According to r²SCAN, PdPS (space group Pbcn, orthorhombic) has a mass per unit volume of 5.01 g/cc, an energy relative to the most stable decomposition products of -57 meV/atom and a cohesive energy of 3.99 eV atom⁻¹. Experimentally, PdPS (Pbcn) has a density of 5.23 g/cm³ (PdPS type, 298 K, X-ray density).
According to r²SCAN, the titanium osmium antimonide Ti$_5$OsSb (space group R3m, rhombohedral) has a mass per unit volume of 7.83 g/cc, an energy relative to the most stable decomposition products of 177 meV/atom, a cohesive energy of 5.19 eV atom⁻¹ and a DOS at E$_F$ of 0.47 per eV per atom.